DFT results

With r2SCANh, we obtain for ordered Sn0.25Ge2.75N4 (Pm) (remark: with spin-orbit coupling) an energy relative to the most stable decomposition products of 36 meV atom⁻¹.

With r2SCAN, we obtain for Ni2Bi3 (P63/mmc) (remark: with spin-orbit coupling) an energy relative to the most stable decomposition products of 83 meV atom⁻¹.